[r2SCAN+SOC] Na2Ca3CeSe6 (C2/m): SO split-off energy = 0.28 eV, magnitude of the valence-band spin splitting = 0.00 meV, valence-band spin-splitting constant = 0.00 eV Å, spin-orbit-induced spin splitting in the conduction band = 0.00 meV, linear spin-splitting coefficient of the conduction band = 0.00 eV Å
[PBEsol] GaAl6As5Bi2 (R3m): frequency of the lowest Γ-point optical mode (negative values denote imaginary frequencies) = 24.50 cm^-1, average lattice thermal conductivity at 300 K = 10.72 W/mK, κph(300 K) perpendicular to the c axis = 13.93 W/mK, κL,c(300 K) = 4.296 W/mK, direction-averaged lattice contribution to the thermal conductivity at 300 K with every element isotopically pure = 10.74 W/mK
[HSE06] L12 NiPt3 (Pm-3m): calculated band gap = 0.00 eV
[r2SCAN] Ca2ZnP (Amm2): calcium 3d density of states at the Fermi energy per eV per calcium atom = 0.26, zinc 3d density of states at the Fermi energy per eV per zinc atom = 0.004, phosphorus 3p density of states at the Fermi energy per eV per phosphorus atom = 0.032
[r2SCAN] NaBa2Ag2 (P4/mbm): DOS(EF) = 0.62 per eV per atom
[r2SCAN] CrFe14Ga (Cmmm): average Bader volume of Cr = 11.2 Å^3, average Bader volume of Fe = 11.9 Å^3, average Bader volume of Ga = 13.2 Å^3
[r2SCAN with HSE06 band edges] Ba2PtZrO6 (Fm-3m), terbium substituting for platinum, under the most favorable growth conditions for the defect (remark: further charges may be stable): ΔEf(q = -1) with the Fermi energy at the VBM = 2.05 eV
[r2SCAN with HSE06 band edges] 1:2 ordered perovskite Ba3MgTa2O9, terbium substituting for barium, 1a site at x = 0, y = 0, z = 0, growth conditions giving the lowest defect formation energy (remark: further charges may be stable): ΔEf(q = +1) with the Fermi energy at the VBM = -2.74 eV
[r2SCAN+SOC] CdGa4Sb4Se (R3m), electron transport (remark: The undoped crystal's own electrons and holes change the coefficient by 10 μV/K or more up to 10¹⁸ per cm³ at 600 K and up to 10¹⁸ at 900 K, and the second set's often at heavier doping and lower temperature too. Those values hang on the gap, and on giving electrons and holes the same relaxation time. r2SCAN usually makes a gap too narrow. HSE06 gives these bands a gap of 0.60 eV): maximum power factor per unit relaxation time (PF/τ) for Seebeck magnitudes ≥ 100 μV/K at 300 K = 0.62 ×10¹⁰ W/(m K² s), maximum power factor per unit relaxation time (PF/τ) for Seebeck magnitudes ≥ 100 μV/K at 600 K = 30 ×10¹⁰ W/(m K² s)
[r2SCAN+rVV10] SrLa5P6 (C2/m): ħω_p = 2.43 eV, Fermi velocity vF (rms) = 3.06 ×10⁵ m/s, ρλ = 28.2 ×10⁻¹⁶ Ω m², lowest free-carrier plasma energy = 2.34 eV, maximum plasma energy ħω_p = 2.57 eV, resistivity–mean free path product along the best axis = 24.9 ×10⁻¹⁶ Ω m²
[r2SCAN] ScZr2Fe (Imm2): average Bader volume of Sc = 13.0 Å^3, average Bader volume of Zr = 21.1 Å^3, average Bader volume of Fe = 24.2 Å^3
[r2SCAN+rVV10] a-Si0.93Ca0.07O1.452N0.319 (remark: a learned potential made the glass; this method failed its lab check; its conductivities tend to be low): 100 K thermal conductivity by the Allen-Feldman (AF) method = 0.429 W/mK, 150 K thermal conductivity by the Allen-Feldman (AF) method = 0.617 W/mK, 200 K thermal conductivity by the Allen-Feldman (AF) method = 0.752 W/mK, 250 K thermal conductivity by the Allen-Feldman (AF) method = 0.852 W/mK, 400 K thermal conductivity by the Allen-Feldman (AF) method = 1.03 W/mK, 500 K thermal conductivity by the Allen-Feldman (AF) method = 1.10 W/mK